Computed values

| formula | space group | system | method | remark | result |
|---|---|---|---|---|---|
| indium tellurate (In2TeO6) | P321 | In-on-Te antisite (InTe), Wyckoff position 1a at (0, 0, 0), chemical potentials most favourable to the defect | r²SCAN with HSE06 band edges | - | formation energy E_f of the defect with charge -3 for a Fermi level at the top of the valence band 12.56 eV |
| Cd2GeSiAs4 | I-4 | In-on-Cd substitution (InCd), Wyckoff position 2a at (0, 0, 0), chemical potentials most favourable to the defect | r²SCAN+rVV10 with HSE06 band edges | - | formation energy E_f of the defect with charge +1 for a Fermi level at the top of the valence band -0.24 eV; formation energy E_f of the defect with charge 0 for a Fermi level at the top of the valence band 0.77 eV |
| alpha-zinc metaphosphate | C2/c | Cl-on-O substitution (ClO), Wyckoff position 8f (0.15, 0.26, 0.19), at the chemical potential limit most favorable to the defect | r²SCAN with HSE06 band edges | - | formation energy E_f of the defect with charge +1 for a Fermi level at the top of the valence band -1.91 eV; formation energy E_f of the defect with charge 0 for a Fermi level at the top of the valence band 3.15 eV; formation energy E_f of the defect with charge -1 for a Fermi level at the top of the valence band 7.73 eV |
| K2Ca6Si4O15 | P2/c | K vacancy (VK), at the chemical potential limit most favorable to the defect | r²SCAN with HSE06 band edges | further charges may be stable | formation energy E_f of the defect with charge 0 for a Fermi level at the top of the valence band 1.78 eV; formation energy E_f of the defect with charge -1 for a Fermi level at the top of the valence band 3.29 eV |
| lithium tetrafluoroaurate (LiAuF4) | C2/c | O-on-F substitution (OF), Wyckoff position 8f (0.11, 0.1, 0.68), at the chemical potential limit most favorable to the defect | r²SCAN with HSE06 band edges | - | formation energy E_f of the defect with charge 0 for a Fermi level at the top of the valence band 2.12 eV; formation energy E_f of the defect with charge -1 for a Fermi level at the top of the valence band 5.69 eV |
| Zn2MoO4(TeO3) | P21 | O vacancy (VO), Wyckoff position 2a at (0.25, 0.99, 0.05), chemical potentials most favourable to the defect | r²SCAN with HSE06 band edges | - | formation energy E_f of the defect with charge +2 for a Fermi level at the top of the valence band -3.85 eV; formation energy E_f of the defect with charge +1 for a Fermi level at the top of the valence band -1.05 eV; formation energy E_f of the defect with charge 0 for a Fermi level at the top of the valence band 1.55 eV; formation energy E_f of the defect with charge -1 for a Fermi level at the top of the valence band 6.38 eV |
| Zr3SiO8 | I-42m | Si-on-Zr antisite (SiZr), Wyckoff 4d, x = 0, y = 0.5, z = 0.25, most favourable chemical potentials for this defect | r²SCAN with HSE06 band edges | - | formation energy E_f of the defect with charge 0 for a Fermi level at the top of the valence band 1.44 eV |
| CsErCdTe3 | Cmcm | Zr on Er's site, in the growth that favours it most | r²SCAN+rVV10 with HSE06 band edges | - | formation energy E_f of the defect with charge +1 for a Fermi level at the top of the valence band -0.56 eV; formation energy E_f of the defect with charge 0 for a Fermi level at the top of the valence band 0.57 eV; formation energy E_f of the defect with charge -1 for a Fermi level at the top of the valence band 2.47 eV |